crystal, space group, functional, result
YScAl2N4, No. 10, GGA-PBEsol, cell volume (8 atoms) 84.34 Å³; volume per atom 10.54 Å³
Ca4Au4Sb3As, No. 44, HSE, volume of the conventional unit cell 598.3 Å³; number of formula units Z 2; volume per atom 24.93 Å³